DFT results

InGaAlP2As (#8) by SevenNet-l3i5+D3(BJ) (machine-learned potential) => formation energy from the elements -0.36 eV atom⁻¹
Y2Ge2Te7 (#12) by r²SCAN (remark: doubtful: it relaxed to a cell whose proportions differ from the given one's by over 8%) => formation energy from the elements -0.58 eV atom⁻¹